Calculated properties

DFT-r2SCAN gives K2Pd2CoS4 in Fmmm (remark: other calculations of this phase find no net moment) a net magnetic moment per f.u. of 1.00 μB.